DFT results

r2SCAN predicts that Al1 C1 Cr1 Ta1 (space group P6₃mc) has a mean Bader basin volume (Ta) of 14.9 Å³, a mean Bader basin volume (Cr) of 11.0 Å³, a mean Bader basin volume (Al) of 16.3 Å³ and a mean Bader basin volume (C) of 10.4 Å³. r2SCAN predicts that a random solid solution of Ga₀.₆₂₅Cu₀.₃₇₅N (space group P6₃mc) has a mean nearest neighbour distances (Ga–N) of 1.94 Å and a mean nearest neighbour distances (Cu–N) of 1.94 Å. HSE06 predicts that hole carriers in Na1 Sm1 Te2 (space group R3̄m) has a Seebeck coefficient at 900 K (doping 1e+18 per cm³) of 688 μV/K, a Seebeck coefficient at 900 K (doping 1e+19 per cm³) of 490 μV/K, a Seebeck coefficient at 900 K (doping 1e+20 per cm³) of 297 μV/K and a Seebeck coefficient at 900 K (doping 1e+21 per cm³) of 123 μV/K. r2SCAN gives Fe1 Ni1 Sb2 Ti2 (space group R3m) a nearest neighbours (Ti–Fe) of 2.39 Å, a nearest neighbours (Fe–Sb) of 2.52 Å and a nearest neighbours (Ni–Sb) of 2.55 Å. r2SCAN predicts that Al1 Ba2 Nd1 O5 (space group P2₁) (remark: signs depend on the cell's orientation) has a second-harmonic coefficient (d22) of -2.40 pm/V, a second-harmonic coefficient (d16) of 1.30 pm/V, a second-harmonic coefficient (d23) of 1.08 pm/V and a second-harmonic coefficient (d14) of 0.39 pm/V. HSE06 gives Pb6 Se5 Te1 (space group P3̄m1) a theoretical smallest direct gap of 0.862 eV. vdW-DF3-opt1 gives a neutral vacant Nb site (Va_Nb) in Co1 Nb2 Rh1 (space group P4/mmm) (simulation box of 32 atoms) a density of states within about 0.4 eV of the Fermi level of 0.999 states/eV per atom. SCAN+rVV10 gives Ge1 Hg1 Li2 S2 Se2 (space group Fmm2) (under biaxial strain of -1% in the (001) plane) (remark: doubtful) a hole mass (harmonic mean over directions) of 1.050 m_e. r2SCAN gives Pd12 Ta1 Zr3 (space group P4/mmm) a site moments (Ta) of 0.31 μB. rev-vdW-DF2 predicts that Mo4S3SeTe4 (space group P3m1) has a lattice constant a of 3.359 Å, a lattice constant c of 26.57 Å, a density of 6.840 g/cm³, a mean distance to the nearest neighbour of 2.589 Å, a shortest distance from Mo to its first shell of neighbours of 2.449 Å and a longest distance from Mo to its first shell of neighbours of 2.708 Å. PBEsol+U gives Ir1 O4 Sc1 (space group P2₁/c) (remark: without LO-TO splitting) a highest zone-center phonon of 707 cm⁻¹. r2SCAN gives Y3Rh8In (space group R3m) a colour CIELAB (L*) of 86, a colour CIELAB (a*) of 0.00, a colour CIELAB (b*) of 8 and a colour CIELAB (C*) of 8. TPSS predicts that C2 V2 W1 (space group R3̄m) has a density of states within about 0.2 eV of the Fermi level of 0.723 states/eV per atom. r2SCAN with HSE06 band edges predicts that an interstitial Li atom (Liᵢ) in α-quartz GeO₂ (remark: further charges may be stable) has a unpaired electrons (charge +1) of 0.00 and a unpaired electrons (charge 0) of 1. r2SCAN predicts that Cu2 Sr1 Zn1 (space group R3m) has an electrons per atom (filled shells, Cu 3d) of 9.8, a band centre from the Fermi level (filled shells, Cu 3d) of -3.10 eV, an electrons per atom (filled shells, Zn 3d) of 10 and a band centre from the Fermi level (filled shells, Zn 3d) of -7.56 eV. r2SCAN+rVV10 predicts that C₁₀H₂₀I₂N₂O₂Si₂ (space group P2₁/c) has an energy above hull of 227 meV/atom, a cohesive energy of 4.30 eV/atom, a density of 2.05 g/cm³ and a formation energy with spin-orbit coupling of -0.303 eV/atom.